Simulation summary

[PET-OMat-S (machine-learned potential)] Na2CoRuO4 in C2/m: volume of the conventional unit cell = 177.3 Å³, number of formula units Z = 2